Computed values

compound; symmetry; method; remark; result; experimental value
FePO4·H2O; C2/c; r2SCAN+U shifted to the HSE06 gap; -; "refractive index in the long-wavelength limit 1.78; electronic dielectric constant 3.17; refractive index at 589 nm 1.83; double refraction at long wavelengths 0.198; birefringence at 589 nm 0.237; constringence 18"; -
Cs2KTmF6; #225; r2SCAN shifted to the HSE06 gap; 4f levels left out; "refractive index in the long-wavelength limit 1.47; electronic dielectric constant 2.17; refractive index at 589 nm 1.48; constringence 91; energy at which direct absorption first reaches 1 per micrometre 8.90 eV; calculated absorption threshold measured from the band-gap energy 0.07 eV"; -
CoMo2S4; #15; r2SCAN shifted to the HSE06 gap; -; "refractive index in the long-wavelength limit 4.20; electronic dielectric constant 17.7; refractive index at 589 nm 4.13; double refraction at long wavelengths 0.935; birefringence at 589 nm 2.120; energy at which direct absorption first reaches 1 per micrometre 1.02 eV"; -
NdNiB5O10; #14; r2SCAN+U shifted to the HSE06 gap; -; "refractive index in the long-wavelength limit 1.76; electronic dielectric constant 3.09; refractive index at 589 nm 1.77; double refraction at long wavelengths 0.043; birefringence at 589 nm 0.045; constringence 68"; -
SrGeP2; I-42d; r2SCAN shifted to the HSE06 gap; -; "refractive index in the long-wavelength limit 2.99; electronic dielectric constant 8.94; refractive index at 589 nm 3.43; double refraction at long wavelengths 0.278; birefringence at 589 nm 0.262; energy at which direct absorption first reaches 1 per micrometre 2.34 eV"; -
ZrO2; P4/nbm; r2SCAN shifted to the HSE06 gap; -; "refractive index in the long-wavelength limit 2.17; electronic dielectric constant 4.71; refractive index at 589 nm 2.21; double refraction at long wavelengths 0.038; birefringence at 589 nm 0.041; constringence 40"; "ZrO2 (baddeleyite, P21/c): size of the birefringence 0.07 (single crystal, at 589 nm); ZrO2 (cubic, Fm-3m): refractive index 2.18 (single crystal, at 589 nm, synthetic gem cubic zirconia); ZrO2 (phase not stated): electronic permittivity 4.8 (refractive index squared)"
MnVF6; #2; r2SCAN+U shifted to the HSE06 gap; -; "refractive index in the long-wavelength limit 1.70; electronic dielectric constant 2.90; refractive index at 589 nm 1.86; double refraction at long wavelengths 0.149; birefringence at 589 nm 0.350; energy at which direct absorption first reaches 1 per micrometre 2.45 eV"; -
K5CuO2Se; #123; r2SCAN+rVV10 shifted to the HSE06 gap; -; "refractive index in the long-wavelength limit 1.75; electronic dielectric constant 3.05; refractive index at 589 nm 1.81; double refraction at long wavelengths 0.029; birefringence at 589 nm 0.038; energy at which direct absorption first reaches 1 per micrometre 3.05 eV"; -
RbLiLaBr5; #15; r2SCAN+rVV10 shifted to the HSE06 gap; -; "refractive index in the long-wavelength limit 1.72; electronic dielectric constant 2.95; refractive index at 589 nm 1.75; double refraction at long wavelengths 0.027; birefringence at 589 nm 0.029; constringence 32"; -
Ag5BiSe4; #71; r2SCAN shifted to the HSE06 gap + spin-orbit coupling; -; "refractive index in the long-wavelength limit 3.90; electronic dielectric constant 15.2; refractive index at 589 nm 3.75; double refraction at long wavelengths 0.721; birefringence at 589 nm 0.523; energy at which direct absorption first reaches 1 per micrometre 0.74 eV"; -
Rb2B10O14(OH)4·H2O; #2; r2SCAN shifted to the HSE06 gap; -; "refractive index in the long-wavelength limit 1.52; electronic dielectric constant 2.31; refractive index at 589 nm 1.53; double refraction at long wavelengths 0.063; birefringence at 589 nm 0.065; constringence 85"; -
InTaO4; #109; r2SCAN shifted to the HSE06 gap; -; "refractive index in the long-wavelength limit 2.08; electronic dielectric constant 4.32; refractive index at 589 nm 2.13; double refraction at long wavelengths 0.102; birefringence at 589 nm 0.107; constringence 31"; -
C14H18Br2HgN2; P-1; r2SCAN+rVV10 shifted to the HSE06 gap; -; "refractive index in the long-wavelength limit 1.77; electronic dielectric constant 3.12; refractive index at 589 nm 1.81; double refraction at long wavelengths 0.256; birefringence at 589 nm 0.287; constringence 26"; -
C8H6Cl4CuN4; #14; r2SCAN+rVV10 shifted to the HSE06 gap; -; "refractive index in the long-wavelength limit 1.81; electronic dielectric constant 3.29; refractive index at 589 nm 1.86; double refraction at long wavelengths 0.301; birefringence at 589 nm 0.323; constringence 27"; -
CaGdCuTe3; #63; r2SCAN+rVV10 shifted to the HSE06 gap; -; "refractive index in the long-wavelength limit 2.96; electronic dielectric constant 8.79; refractive index at 589 nm 3.53; double refraction at long wavelengths 0.048; birefringence at 589 nm 0.164; energy at which direct absorption first reaches 1 per micrometre 1.52 eV"; -
C4H6FO6Tb; #12; r2SCAN+rVV10 shifted to the HSE06 gap; -; "refractive index in the long-wavelength limit 1.61; electronic dielectric constant 2.59; refractive index at 589 nm 1.62; double refraction at long wavelengths 0.147; birefringence at 589 nm 0.154; constringence 64"; -